DFT results

With HSE06, we obtain for Li2Sr3Mg2Bi4 (P-3m1, no. 164) a calculated smallest direct gap of 1.12 eV, a calculated energy gap including spin-orbit interaction of 0.51 eV and a calculated lowest direct bandgap including spin-orbit interaction of 0.51 eV.
With HSE06, we obtain for In2AsP (P-4m2, no. 115) a calculated smallest direct gap of 0.82 eV.
Calculations on Y3RhO6 (R-3, no. 148) with HSE06 yield a calculated smallest direct gap of 3.87 eV.
Calculations on BiTaO5 (Cc, no. 9) with r2SCAN yield a calculated smallest direct gap of 1.22 eV.